Computed values

Within r²SCAN, the rubidium magnesium aluminum fluoride RbMgAlF6 (Imma, #74) is found to have a centre of the filled Rb p states of -7.18 eV and a height of the F p band's lower edge above the Rb p band's upper edge of 3.25 eV.